First-principles data

Task: estimate the r²SCAN result for Ho on a 4H-SiC(000-1) substrate.
Answer: interface energy 0.78 J/m²